CuKP2S6 (space group P1) was studied in DFT (r2SCAN), where its magnetic moment equals 0.00 μB per formula unit.
Within r2SCAN+U, BiCrMoO6 (space group Pna21) is found to have a net magnetic moment of 0.00 μB per formula unit.
Within DFT (r2SCAN), SrCaNH (space group F-43m) is found to have a net magnetic moment of 0.00 μB per formula unit.
Within r2SCAN+D4, Sb4TeS5 (space group Pmn2_1) is found to have a magnetic moment per formula unit of 0.00 μB.
FeCa2PO6 (space group Cmc2_1) was studied in DFT (r2SCAN), where its magnetic moment equals 0.00 μB per formula unit.
Co7P5As2 (space group Cmc2_1) was studied in DFT (PBE), where its total magnetic moment equals 0.00 μB/formula unit.
Within hybrid DFT (HSE06), Pt3P4S4 (space group R3) is found to have a total magnetic moment of 0.00 μB/formula unit.
Within r2SCAN+rVV10, PdNiBa2 (space group R3m) is found to have a total spin moment of 0.15 μB/formula unit.